compound  symmetry  case  method  remark  net spin moment [Bohr magnetons per atom]
Cu4BaAs2  R-3m  -  r2SCAN+rVV10  -  0.00
Sn2Au3Ti4  C2/m  -  r²SCAN  -  0.00
TiFeLaSrSiN3  P4/nmm  -  r²SCAN  the magnetic order is undecided  0.24
RuY2NaO6  P21/c  -  r²SCAN  -  0.00
CuNiTi  I4mm  -  r²SCAN  -  0.00
Ni6Pd2Pt  P42/mnm  -  r²SCAN  -  0.65
Sc6MgS8  P-1  -  r²SCAN  -  0.00
orthorhombic calcium titanium trioxide  Pnma  -  HSE06  -  0.00
Nb2TiSrN5  P4/nbm  -  r²SCAN  -  0.00
Cu7Co3  C2/m  -  r²SCAN  -  0.53
Cd4GeS6  Cc  -  HSE06  -  0.00
Sn2Ba3As4  P21/c  -  r2SCAN+rVV10  -  0.00
selenium monoxide  P21  -  r2SCAN+rVV10  -  0.00
U2Pa2C3  C2/m  -  r²SCAN  -  0.00
Sc2MnAgC  P4/mmm  +0.5% uniaxial strain along [001]  r²SCAN  -  0.00
PbPt4Sb3  P63/mmc  -  revTPSS  -  0.00
Sc2LiS3  P-3m1  -  r²SCAN  -  0.00
Pb2BiIr3O11  Pn-3  -  r²SCAN  -  0.00
TiCrSrO6  I4/mmm  -  r²SCAN  the magnetic order is undecided  0.00
FeRhMnHf  F-43m  -  PBEsol  -  1.08
AgLiK2F6  Fm-3m  -  r²SCAN  -  0.00
AgHg2GaS4  I-42m  -  vdW-DF-cx  -  0.00
V2CrFeK2O9  P21/m  -  r²SCAN  the magnetic order is undecided  0.20
SnAgYLa  F-43m  -  r²SCAN  -  0.23
MgHfCo2  P4/mmm  -  r²SCAN  -  0.00
Nb3TiS4Se4  P3m1  -  r2SCAN+D3(BJ)  doubtful  0.21
V2HfLi3Se6  C2/m  -  r²SCAN  -  0.00
wolframite nickel tungsten oxide  -  (001) plane strained biaxially by +1%  PBEsol  not the ground state  0.33
AgFeS2  I-4  -  HSE06  -  0.00
Pb7Fe7F34  C2/m  -  PBEsol0  not the ground state  0.71
MgZn7Se8  F-43m  -  r²SCAN  -  0.00
(110) VZr2Hf2N5 surface  C2/m  slab thickness = 11.9 Å  r²SCAN  doubtful  0.01